Calculated properties

Electrons in Sc2GeS4 (Pnma) was studied in r2SCAN+SOC, where its maximum PF/τ at 300 K equals 11 ×10¹⁰ W/(m K² s), its maximum PF/τ at 600 K equals 27 ×10¹⁰ W/(m K² s) and its maximum PF/τ at 900 K equals 38 ×10¹⁰ W/(m K² s).
Within r2SCAN, intermetallic NiRh2Ir (I4/mmm) is found to have an abs(m_spin) on Ni (SOC) of 0.62 Bohr magnetons.
Within r2SCAN, PrNiGe (praseodymium nickel germanide) (Pnma) is found to have an elastic constant C12 of 52.6 GPa, an elastic constant C13 of 42.0 GPa, an elastic constant C22 of 171 GPa, an elastic constant C23 of 81.6 GPa and an elastic constant C33 of 86.2 GPa.
HfSnGe2O8 (Imm2) was studied in r2SCAN, where its wavenumber of the lowest-lying optical phonon at the Brillouin zone centre (negative if imaginary) equals 68.20 1/cm.
C11H10BrF3N2O3S (P-1) was studied in r2SCAN+rVV10, where its occupation n_2p per C atom equals 2.7, its carbon 2p band centre (filled states only, valence band top at zero) equals -4.70 eV, its occupation n_1s per H atom equals 0.7, its hydrogen 1s band centre (filled states only, valence band top at zero) equals -5.51 eV, its occupation n_2p per O atom equals 4.8 and its oxygen 2p band centre (filled states only, valence band top at zero) equals -2.37 eV.
the intermetallic Mg3MnNi8(10-11) surface (R3m) was studied in r2SCAN, where its E_surf equals 1.83 J/m^2.
NH4In(C2O4)2·2H2O (P6222) was studied in r2SCAN+rVV10 and r2SCAN, where its phonon frequency ω of the mode with the highest Raman intensity equals 3567 1/cm, its area fraction of the most intense Raman line in per cent equals 13, its scattering efficiency per unit path length and solid angle of the strongest Raman peak equals 38 ×10⁻⁹ per cm per sr, its Raman efficiency (total) equals 280 ×10⁻⁹ per cm per sr and its average electronic contribution to the dielectric constant equals 2.30.
Within r2SCAN+rVV10, a-Al15.4Ti12.9Hf7.5O64.1 (remark: a learned potential made the glass) is found to have an electronic dielectric constant of 4.27 and a static dielectric constant ε0 of 17.2.